CaPdSeO6 [P312, no. 149], holes by r2SCAN + spin-orbit coupling -> thermoelectric power (TEP) at 600 K with doping of 1e+18 per cubic centimetre 807 μV/K, thermoelectric power (TEP) at 600 K with doping of 1e+19 per cubic centimetre 609 μV/K, thermoelectric power (TEP) at 600 K with doping of 1e+20 per cubic centimetre 411 μV/K, thermoelectric power (TEP) at 600 K with doping of 1e+21 per cubic centimetre 220 μV/K
BaLaAuSeS2 [Cmcm, no. 63], electrons by r2SCAN + spin-orbit coupling -> thermoelectric power (TEP) at 600 K with doping of 1e+18 per cubic centimetre -639 μV/K, thermoelectric power (TEP) at 600 K with doping of 1e+19 per cubic centimetre -441 μV/K, thermoelectric power (TEP) at 600 K with doping of 1e+20 per cubic centimetre -248 μV/K, thermoelectric power (TEP) at 600 K with doping of 1e+21 per cubic centimetre -82 μV/K
Ba2SrTi3O9 [Cmm2, no. 35], electrons by r2SCAN + spin-orbit coupling -> thermoelectric power (TEP) at 600 K with doping of 1e+18 per cubic centimetre -623 μV/K, thermoelectric power (TEP) at 600 K with doping of 1e+19 per cubic centimetre -426 μV/K, thermoelectric power (TEP) at 600 K with doping of 1e+20 per cubic centimetre -234 μV/K, thermoelectric power (TEP) at 600 K with doping of 1e+21 per cubic centimetre -76 μV/K
C4H6FKN2O6S [P-1, no. 2], holes by HSE06 + spin-orbit coupling (remark: The holes are so heavy that they may hop rather than move in bands, which the calculation assumes) -> thermoelectric power (TEP) at 600 K with doping of 1e+18 per cubic centimetre 758 μV/K, thermoelectric power (TEP) at 600 K with doping of 1e+19 per cubic centimetre 560 μV/K, thermoelectric power (TEP) at 600 K with doping of 1e+20 per cubic centimetre 361 μV/K, thermoelectric power (TEP) at 600 K with doping of 1e+21 per cubic centimetre 155 μV/K
RbZn(HSeO3)2Cl [P2/c, no. 13], electrons by r2SCAN + spin-orbit coupling -> thermoelectric power (TEP) at 600 K with doping of 1e+18 per cubic centimetre -638 μV/K, thermoelectric power (TEP) at 600 K with doping of 1e+19 per cubic centimetre -440 μV/K, thermoelectric power (TEP) at 600 K with doping of 1e+20 per cubic centimetre -249 μV/K, thermoelectric power (TEP) at 600 K with doping of 1e+21 per cubic centimetre -110 μV/K
Ba2Ca2Sb2O [I4/mmm, no. 139], holes by HSE06 + spin-orbit coupling -> thermoelectric power (TEP) at 600 K with doping of 1e+18 per cubic centimetre 456 μV/K, thermoelectric power (TEP) at 600 K with doping of 1e+19 per cubic centimetre 264 μV/K, thermoelectric power (TEP) at 600 K with doping of 1e+20 per cubic centimetre 99 μV/K
DyVO4 [I4_1/amd, no. 141], electrons by HSE06 -> thermoelectric power (TEP) at 600 K with doping of 1e+18 per cubic centimetre -598 μV/K, thermoelectric power (TEP) at 600 K with doping of 1e+19 per cubic centimetre -400 μV/K, thermoelectric power (TEP) at 600 K with doping of 1e+20 per cubic centimetre -210 μV/K, thermoelectric power (TEP) at 600 K with doping of 1e+21 per cubic centimetre -69 μV/K
Ag2In2SiS6 [Cc, no. 9], electrons by r2SCAN + spin-orbit coupling -> thermoelectric power (TEP) at 600 K with doping of 1e+18 per cubic centimetre -407 μV/K, thermoelectric power (TEP) at 600 K with doping of 1e+19 per cubic centimetre -217 μV/K, thermoelectric power (TEP) at 600 K with doping of 1e+20 per cubic centimetre -76 μV/K
Ba3Si4 [P42/mnm], holes by HSE06 + spin-orbit coupling -> thermoelectric power (TEP) at 600 K with doping of 1e+18 per cubic centimetre -142 μV/K, thermoelectric power (TEP) at 600 K with doping of 1e+19 per cubic centimetre 151 μV/K, thermoelectric power (TEP) at 600 K with doping of 1e+20 per cubic centimetre 292 μV/K, thermoelectric power (TEP) at 600 K with doping of 1e+21 per cubic centimetre 116 μV/K
Hf3ZrO8 [P1], holes by r2SCAN + spin-orbit coupling -> thermoelectric power (TEP) at 600 K with doping of 1e+18 per cubic centimetre 766 μV/K, thermoelectric power (TEP) at 600 K with doping of 1e+19 per cubic centimetre 568 μV/K, thermoelectric power (TEP) at 600 K with doping of 1e+20 per cubic centimetre 373 μV/K, thermoelectric power (TEP) at 600 K with doping of 1e+21 per cubic centimetre 198 μV/K
ZrSnTe [P4/nmm, no. 129], holes by r2SCAN + spin-orbit coupling (remark: The undoped crystal's own electrons and holes change the coefficient by 10 μV/K or more up to 10²⁰ per cm³ at 300 K, up to 10²¹ at 600 K and up to 10²¹ at 900 K, and the second set's often at heavier doping and lower temperature too. Those values hang on the overlap, and on giving electrons and holes the same relaxation time. r2SCAN can close a real gap. HSE06 gives these bands no gap) -> thermoelectric power (TEP) at 600 K with doping of 1e+18 per cubic centimetre 17 μV/K, thermoelectric power (TEP) at 600 K with doping of 1e+19 per cubic centimetre 18 μV/K, thermoelectric power (TEP) at 600 K with doping of 1e+20 per cubic centimetre 26 μV/K, thermoelectric power (TEP) at 600 K with doping of 1e+21 per cubic centimetre 49 μV/K
BaNbO3 [P6_3/mmc, no. 194], holes by r2SCAN + spin-orbit coupling (remark: The undoped crystal's own electrons and holes change the coefficient by 10 μV/K or more up to 10¹⁹ per cm³ at 300 K, up to 10²⁰ at 600 K and up to 10²⁰ at 900 K, and the second set's often at heavier doping and lower temperature too. Those values hang on the gap, and on giving electrons and holes the same relaxation time. r2SCAN usually makes a gap too narrow. HSE06 gives these bands a gap of 0.84 eV) -> thermoelectric power (TEP) at 600 K with doping of 1e+18 per cubic centimetre 56 μV/K, thermoelectric power (TEP) at 600 K with doping of 1e+19 per cubic centimetre 71 μV/K, thermoelectric power (TEP) at 600 K with doping of 1e+20 per cubic centimetre 161 μV/K, thermoelectric power (TEP) at 600 K with doping of 1e+21 per cubic centimetre 88 μV/K